Computed values

Q: What does HSE06 give for AuCs5Br4 (I4/mmm, no. 139)?
A: The electron band mass is 0.49 m₀.

Q: What does r²SCAN give for scheelite gadolinium niobate?
A: The electron band mass is 1.94 m₀.

Q: What does r²SCAN give for a Sc2H3P3O9(11-22) slab (P63/m, no. 176) (outermost layer H (out of H2O2), subsurface O, O (out of PO), HO (out of HPO), Sc2PO, O, P (out of HPO), P (out of PO), HO2 (out of H2O2) and 2 O, from the bulk band edges)?
A: The surface ionization energy is 7.3 eV.

Q: What does PBEsol give for Au9Pt2Li (P-3m1, no. 164)?
A: The lowest Γ-point phonon frequency excluding acoustic modes (imaginary reported as negative) is 43.33 cm^-1.

Q: What does r²SCAN+U give for Cu2SiO4 (P42/nnm, no. 134)?
A: The shear modulus of elasticity is 31 GPa and the Young's modulus of elasticity is 85 GPa.

Q: What does HSE06 give for Ti2CuBa3O8 (C2/m, no. 12)?
A: The theoretical energy band gap is 3.9 eV.

Q: What does r²SCAN give for Rh6MoW (P-6m2, no. 187)?
A: The single-crystal elastic constant C11 is 503 GPa, the single-crystal elastic constant C12 is 190 GPa, the single-crystal elastic constant C13 is 202 GPa, the single-crystal elastic constant C33 is 553 GPa and the single-crystal elastic constant C44 is 127 GPa.

Task: estimate the r²SCAN and r²SCAN+rVV10 result for thorium tetrachloride (ThCl4) (I41/amd, no. 141).
Answer: highest polar LO phonon frequency 298 cm^-1

Q: What does r²SCAN+rVV10 give for CsUZrTe5 (Pmma) (remark: metallic, and in good metals electrons carry most of the heat)?
A: The Pugh's ductility index (B/G) is 1.72, the longitudinal sound velocity v_L is 2.59 km s⁻¹, the speed of sound (transverse waves) is 1.48 km s⁻¹, the average speed of sound is 1.65 km s⁻¹, the Debye temp. is 150 K and the minimum lattice thermal conductivity is 0.29 W/m·K.

Q: What does r²SCAN give for HfCu4Zn5 (P4/mmm)?
A: The shear modulus of elasticity is 36.9 GPa, the Young's modulus of elasticity is 101 GPa, the Poisson's ratio σ is 0.37, the density ρ is 9.35 g cm⁻³, the bulk modulus is 130 GPa and the universal anisotropic index is 14.

Q: What does r²SCAN+U+rVV10 give for MnSb2F8 (C2/m)?
A: The exfoliation energy per unit area is 23.4 meV/Å^2, the exfoliation energy is 70 meV per atom and the exfoliation energy without layer relaxation is 29.4 meV/Å^2.

Task: estimate the r²SCAN+rVV10 with HSE06 band edges result for In vacancy in In2Te2Se (Cc) (site 4a at 0 0.09 0, in the growth that favours it most).
Answer: defect formation energy ΔH_D,q (q = +1, E_F = E_V) 1.37 eV, defect formation energy ΔH_D,q (q = 0, E_F = E_V) 1.98 eV, defect formation energy ΔH_D,q (q = -1, E_F = E_V) 2.30 eV, defect formation energy ΔH_D,q (q = -2, E_F = E_V) 3.85 eV and defect formation energy ΔH_D,q (q = -3, E_F = E_V) 5.06 eV

Task: estimate the r²SCAN + SOC result for valence-band holes in lithium tantalate (LiTaO3) (Cmcm, no. 63).
Answer: thermopower at 900 K for a doping level of 1e+18 cm⁻³ 836 μV/K, thermopower at 900 K for a doping level of 1e+19 cm⁻³ 638 μV/K, thermopower at 900 K for a doping level of 1e+20 cm⁻³ 440 μV/K and thermopower at 900 K for a doping level of 1e+21 cm⁻³ 250 μV/K

Task: estimate the r²SCAN+rVV10 result for Cs6Au2OBr2 (C2/m).
Answer: ΔE_hull 97 meV per atom, E_coh 2.76 eV per atom, density ρ 4.60 g cm⁻³ and ΔH_f (incl. SOC) -1.087 eV per atom

Task: estimate the r²SCAN result for La6C2O3N (C2/m, no. 12).
Answer: density of states at the Fermi energy 0.18 per eV per atom

Q: What does r²SCAN+rVV10 give for ZrCu4Te4 (I-42m, no. 121)?
A: The ΔE_hull is 58 meV per atom, the E_coh is 3.97 eV per atom, the density ρ is 6.47 g cm⁻³ and the ΔH_f (incl. SOC) is -0.353 eV per atom.

Task: estimate the r²SCAN result for Y2RhIrAl (Imm2).
Answer: shear modulus of elasticity 39.0 GPa, Young's modulus of elasticity 106 GPa, Poisson's ratio σ 0.35, density ρ 8.25 g cm⁻³, bulk modulus 120 GPa and universal anisotropic index 1.4

Task: estimate the r²SCAN+D3(BJ) result for C8H12N4 (P-1, no. 2).
Answer: theoretical energy band gap 3.4 eV

Task: estimate the HSE06 result for BiInO4 (Cmmm).
Answer: theoretical E_g^dir 0.94 eV, density ρ 8.12 g cm⁻³ and energy above the convex hull of competing phases 55 meV per atom

Task: estimate the r²SCAN+rVV10 result for lanthanum hafnate pyrochlore.
Answer: density ρ 8.00 g cm⁻³, energy above the convex hull of competing phases -72 meV per atom and E_coh 7.70 eV per atom
In experiments on La2Hf2O7 (Fd-3m), the density is 7.84 g/cm³ (pyrochlore).

Q: What does PBEsol give for copper(III) oxide (Cu2O3) (Fdd2, no. 43)?
A: The G_H is 45.95 GPa, the Hill-averaged Young's modulus is 120.9 GPa, the ν (Hill average) is 0.316, the polycrystalline longitudinal elastic wave velocity v_l is 5.343 km s⁻¹, the polycrystalline shear wave velocity is 2.773 km s⁻¹ and the Debye temperature from elastic constants is 432.8 K.

Task: estimate the r²SCAN result for PZO (PbZrO3) (P21/c, no. 14).
Answer: 2p-projected electron count per O site in the occupied bands 4.9 and centre of gravity of the occupied O 2p states with respect to the top of the valence band -2.23 eV

Task: estimate the PBEsol result for Ag4Zn2Si2Se5S3 (P1).
Answer: ΔH_f -0.4 eV per atom

Task: estimate the HSE06 result for N on O's site in MgO (Fm-3m).
Answer: total magnetic moment in charge state +3 0 μ_B, total magnetic moment in charge state +1 2 μ_B, total magnetic moment in charge state 0 1 μ_B and total magnetic moment in charge state -1 0 μ_B